Computed values

1. LaGaTe₂ (P2₁/m, #11): a photovoltaic cell's simulation (drift-diffusion, with HSE06's gap and AMSET on r2SCAN's bands) optical-to-electrical conversion efficiency under 638 nm laser irradiation 44.71 %, fill factor (FF) under a 638 nm laser 84 %, short-circuit current per unit incident power under 638 nm laser illumination 493 mA/W, open-circuit voltage (VOC) at a laser wavelength of 638 nm 1.08 V